{"compound": "Pb6TlS7", "space_group": "R-3", "method": "r2SCAN with the coupling to phonons", "Sommerfeld coefficient γ in r2SCAN [mJ/(mol K²)]": 19.27}
{"compound": "CuNiSr2", "space_group": "P63/mmc", "method": "r2SCAN with the coupling to phonons", "Sommerfeld coefficient γ in r2SCAN [mJ/(mol K²)]": 8.29}
{"compound": "Ga3Pd2Dy", "space_group": "P6/mmm", "method": "r2SCAN with the coupling to phonons", "Sommerfeld coefficient γ in r2SCAN [mJ/(mol K²)]": 7.35}
{"compound": "IrMo", "space_group": "P4/mmm", "method": "r2SCAN with the coupling to phonons", "Sommerfeld coefficient γ in r2SCAN [mJ/(mol K²)]": 2.95}
{"compound": "Be5Rh", "space_group": "F-43m", "method": "r2SCAN with the coupling to phonons", "Sommerfeld coefficient γ in r2SCAN [mJ/(mol K²)]": 5.12}
{"compound": "BiPb3ScTh3", "space_group": "R3m", "method": "r2SCAN with the coupling to phonons", "Sommerfeld coefficient γ in r2SCAN [mJ/(mol K²)]": 4.63}
{"compound": "Al4CuLaSi2", "space_group": "P4/mmm", "method": "r2SCAN with the coupling to phonons", "Sommerfeld coefficient γ in r2SCAN [mJ/(mol K²)]": 9.58}
{"compound": "Al3ZnSr", "space_group": "I4mm", "method": "r2SCAN with the coupling to phonons", "Sommerfeld coefficient γ in r2SCAN [mJ/(mol K²)]": 3.96}
{"compound": "YRu2Si2", "space_group": "I4/mmm", "method": "r2SCAN with the coupling to phonons", "Sommerfeld coefficient γ in r2SCAN [mJ/(mol K²)]": 6.23}
{"compound": "Al7AgCa2", "space_group": "P4mm", "method": "r2SCAN with the coupling to phonons", "Sommerfeld coefficient γ in r2SCAN [mJ/(mol K²)]": 6.18}
{"compound": "LiCuSb", "space_group": "F-43m", "method": "r2SCAN with the coupling to phonons", "Sommerfeld coefficient γ in r2SCAN [mJ/(mol K²)]": 3.50}